{"formula": "strontium calcium gallium silicide SrCa₂Ga₂Si₂", "sg": "No. 71", "xc": "r2SCAN", "volume [Å³/atom]": 24.5}
{"formula": "bismuth tin sulfide Bi₂SnS₄", "sg": "No. 166", "xc": "r²SCAN+rVV10", "shear modulus [GPa]": 23.1, "Young's modulus [GPa]": 57.9, "Poisson ratio": 0.25, "density [g/cm³]": 6.16, "hydrostatic bulk modulus [GPa]": 35.6, "universal anisotropy index": 1.5}
{"formula": "strontium nickel oxide Sr₉Ni₇O₂₁", "sg": "No. 167", "xc": "r²SCAN+U", "volume [Å³/atom]": 12.5}
{"formula": "barium scandium tungsten oxide Ba₃Sc₂WO₉", "sg": "No. 164", "xc": "r2SCAN", "rms displacement along one axis at 298 K (Ba) [Å]": 0.078, "rms displacement along one axis at 298 K (Sc) [Å]": 0.062, "rms displacement along one axis at 298 K (W) [Å]": 0.052, "rms displacement along one axis at 298 K (O) [Å]": 0.088}
{"formula": "Li₂AgAuTiS₄", "sg": "No. 23", "xc": "SG4", "mean electronic relative permittivity": 6.181, "long-wavelength refractive index (mean over directions)": 2.486}
{"formula": "LiTiNO", "sg": "No. 187", "xc": "PBEsol", "bulk modulus [GPa]": 185}
{"formula": "manganese nickel silicide Mn₃Ni₂Si", "sg": "No. 227", "xc": "r2SCAN", "magnetisation [T]": 0.65, "spin polarisation at Fermi level [%]": 15}
{"formula": "ilmenite-type CaSnO₃ (101̄4) contacted by Ni₂Si (101)", "xc": "r²SCAN+rVV10 with HSE06 band edges", "remark": "this method failed a lab check: a barrier's change between two metals on one substrate", "electron barrier [eV]": 0.94, "hole barrier [eV]": 3.86}
{"formula": "magnesium copper silicide Mg₂Cu₃Si", "sg": "No. 166", "xc": "r2SCAN", "formation energy [eV/atom]": -0.22}
{"formula": "intermetallic Pd₂Pt₅Al", "sg": "No. 139", "xc": "r2SCAN", "elastic constant (C11) [GPa]": 299, "elastic constant (C12) [GPa]": 209, "elastic constant (C13) [GPa]": 195, "elastic constant (C33) [GPa]": 308, "elastic constant (C44) [GPa]": 92.0, "elastic constant (C66) [GPa]": 92.7}
{"formula": "single-layer MoS₂ on an Al (100) electrode", "xc": "r²SCAN+rVV10", "unrelaxed work of separation [J/m²]": 0.480, "spacing [Å]": 2.717, "work function of the contact [eV]": 4.399, "change of vacuum level on adding the sheet [eV]": 0.319}
{"formula": "potassium yttrium hafnium nitride KYHf₂N₄", "sg": "No. 166", "case": "temperature: 300, mass of: K, mass: 85.5", "xc": "Boltzmann equation in PET-MAD, on a structure that the potential relaxed and DFT didn't, with K's mass set to 85.5", "share of the lattice thermal conductivity that is tunnelling between modes at 300 K by the Boltzmann equation in a learned potential, with one element's mass changed [%]": 2.30, "share of the heat-carrying phonons' scattering that is by four-phonon collisions at 300 K by the Boltzmann equation in a learned potential, with one element's mass changed [%]": 9.7, "free path beyond which half of the heat is carried at 300 K by the Boltzmann equation in a learned potential, with one element's mass changed [nm]": 19.0, "lattice thermal conductivity along a at 300 K by the Boltzmann equation in a learned potential, with one element's mass changed [W/(m K)]": 11.84, "lattice thermal conductivity along b at 300 K by the Boltzmann equation in a learned potential, with one element's mass changed [W/(m K)]": 11.84, "lattice thermal conductivity along c at 300 K by the Boltzmann equation in a learned potential, with one element's mass changed [W/(m K)]": 3.37}
{"formula": "intermetallic Ag₂Au₃Ga", "sg": "No. 15", "xc": "G0W0@r²SCAN", "lifetime of electrons at 2 eV by G0W0 [fs]": 15.3, "inelastic mean free path of electrons at 2 eV by G0W0 [nm]": 16.3, "inelastic mean free path of electrons at 5 eV by G0W0 [nm]": 3.1, "lifetime of holes at 2 eV by G0W0 [fs]": 16.2, "inelastic mean free path of holes at 2 eV by G0W0 [nm]": 14.1}
{"formula": "Tl4BiSb3", "sg": "I4/mmm", "case": "on the lattice of In4BiSb3", "xc": "v2-sregTM", "density of states within about 0.2 eV of the Fermi level [states/eV per atom]": 0.488}
{"formula": "Sc₂CuAgSn₂S₆", "sg": "No. 8", "case": "ε = +2% along [100], all other strain components zero", "xc": "r2SCAN", "lowest optical phonon at the zone centre (negative if imaginary) [cm⁻¹]": 23.28, "mean electronic relative permittivity": 9.372, "long-wavelength refractive index (mean over directions)": 3.061}
{"formula": "Pd₆Ge₂Si", "sg": "No. 189", "xc": "r2SCAN", "remark": "doubtful: it includes the strain energy of another functional's geometry", "formation energy [eV/atom]": -0.60}
{"formula": "NaClO2·3H2O", "sg": "P-1", "xc": "r²SCAN with spin–orbit coupling", "valence spin splitting [meV]": 0.00, "valence spin splitting coefficient α [eV Å]": 0.00, "conduction spin splitting [meV]": 0.00, "conduction spin splitting coefficient α [eV Å]": 0.00}
{"formula": "thorium magnesium germanide ThMgGe₂", "sg": "No. 139", "xc": "r2SCAN", "colour CIELAB (L*)": 77, "colour CIELAB (a*)": 1, "colour CIELAB (b*)": -6, "colour CIELAB (C*)": 6}
{"formula": "BaSb₂O₆", "sg": "No. 162", "case": "Si_Sb", "xc": "r²SCAN with HSE06 band edges", "remark": "further charges may be stable", "transition level above valence band (0/-1) [eV]": 2.27, "transition level below conduction band (0/-1) [eV]": 2.56}
{"formula": "intermetallic NiIr₂Zn₅", "sg": "No. 139", "xc": "r2SCAN", "nearest neighbours (Ir–Zn) [Å]": 2.58, "nearest neighbours (Ni–Zn) [Å]": 2.58, "nearest neighbours (Zn–Zn) [Å]": 2.58}
{"formula": "Ra2CaCu2HgO6", "sg": "P4/mmm", "xc": "HSE06", "theoretical band gap [eV]": 1.64}
{"formula": "rubidium thallium vanadium bromide RbTl₂VBr₆", "sg": "No. 148", "xc": "r²SCAN+U+rVV10", "electron effective mass [m_e]": 6.00}
{"formula": "Sc2SbSe", "sg": "R-3m", "xc": "LDA", "bulk modulus [GPa]": 85}
{"formula": "Hf₄AlC₂Te", "sg": "No. 187", "xc": "PBEsol+SOC", "density of states within about 0.2 eV of the Fermi level [states/eV per atom]": 0.213}
{"formula": "Sc4Rh8Zn2InGa", "sg": "I4/mmm", "xc": "LDA", "density of states within about 0.4 eV of the Fermi level [states/eV per atom]": 0.343}
{"formula": "sodium protactinium iodide NaPaI₄", "sg": "No. 12", "xc": "r²SCAN+rVV10", "hole mass within layers [m_e]": 3.4, "hole density of states mass [m_e]": 7.1, "effective density of valence states at 300 K [per cm³]": 4.8e+20, "distance to the next valence band of its spin [eV]": 0.04, "distance to the valence top of the other spin [eV]": 2.34}
{"formula": "barium aluminum oxide BaAl₂O₄", "sg": "No. 19", "xc": "r²SCAN with spin–orbit coupling", "valence spin splitting [meV]": 0.00, "conduction spin splitting [meV]": 0.00}
{"formula": "intermetallic Mn₅FeRh₆", "sg": "No. 71", "xc": "r2SCAN", "magnetic moment [μB/atom]": 0.00}
{"formula": "Pb(SCN)Cl", "sg": "No. 62", "xc": "r2SCAN", "energy above hull [meV/atom]": 174, "cohesive energy [eV/atom]": 4.28, "density [g/cm³]": 4.74, "formation energy with spin-orbit coupling [eV/atom]": -0.317}
{"formula": "melt-quenched amorphous GeSbTeS (atomic ratio Ge:Sb:Te:S = 15:17:47:21)", "xc": "r²SCAN+rVV10", "remark": "a learned potential made the glass", "harmonic heat capacity (100 K) [J/(g K)]": 0.187, "harmonic heat capacity (150 K) [J/(g K)]": 0.215, "harmonic heat capacity (200 K) [J/(g K)]": 0.229, "harmonic heat capacity (250 K) [J/(g K)]": 0.237, "harmonic heat capacity (300 K) [J/(g K)]": 0.242, "harmonic heat capacity (400 K) [J/(g K)]": 0.247}
{"formula": "Mg2BeBr6", "sg": "C2/c", "xc": "r²SCAN+rVV10", "nearest neighbours (Be–Br) [Å]": 2.19, "nearest neighbours (Mg–Br) [Å]": 2.49}
{"formula": "carlfriesite (CaTe₃O₈)", "xc": "Slack's formula on r²SCAN's elastic constants", "lattice thermal conductivity at 300 K by Slack's formula [W/(m K)]": 4.5}